At the derived from AMSET without the carriers' screening of phonons (r2SCAN's bands fitted to HSE06's, with spin-orbit coupling), and from the phonons' Boltzmann equation (r2SCAN) level, tetragonal Be2PbGeAs4 [#82] shows a maximum n-type thermoelectric figure of merit at 900 K (κL scaled from 300 K) of 0.338.